Computed values

K2PbMnI6 in R-3; r2SCAN+U+rVV10; mean atomic volume 41.1 Å^3/atom
Mg2ScNbN4 in P2/m; r2SCAN + SOC (remark: The undoped crystal's own electrons and holes change the coefficient by 10 μV/K or more up to 10¹⁸ per cm³ at 600 K and up to 10¹⁹ at 900 K, and the second set's often at heavier doping and lower temperature too. Those values, of which some even have their sign reversed, hang on the gap, and on giving electrons and holes the same relaxation time. r2SCAN usually makes a gap too narrow. HSE06 gives these bands a gap of 1.08 eV); intrinsic electrical conductivity divided by the relaxation time at 300 K 4.9e-05 ×10¹⁸ per Ω m s; intrinsic electrical conductivity divided by the relaxation time at 600 K 0.029 ×10¹⁸ per Ω m s; intrinsic electrical conductivity divided by the relaxation time at 900 K 0.33 ×10¹⁸ per Ω m s
Ba2InSbSe5 in Cmc2_1, electrons as charge carriers; r2SCAN + SOC; thermoelectric power at 900 K and a carrier density of 1e+18 cm⁻³ -582 μV/K; thermoelectric power at 900 K and a carrier density of 1e+19 cm⁻³ -392 μV/K; thermoelectric power at 900 K and a carrier density of 1e+20 cm⁻³ -217 μV/K; thermoelectric power at 900 K and a carrier density of 1e+21 cm⁻³ -70 μV/K
La5Ti2O12 in C2/m; r²SCAN; shortest Ti–O distance 1.93 Å; shortest La–O distance 2.43 Å
MnSbS2Cl in Pnma; r2SCAN+rVV10; occupied S 3p band center relative to the valence band maximum -3.13 eV; 3p-projected electron count per Cl site in the occupied bands 5.6; occupied Cl 3p band center relative to the valence band maximum -3.38 eV
Ag2SnSe2S in Cmc21, S vacancy; r2SCAN+rVV10 with HSE06 band edges; no. of unpaired electrons for defect charge 0 0.00; no. of unpaired electrons for defect charge -1 1
Sr4Al6CrO16 in I-4m2; r²SCAN; valence-band separation Ev1 − Ev2 0.38 eV
U3VSb5 in P6_3/mcm; r²SCAN; enthalpy of formation -0.60 eV/atom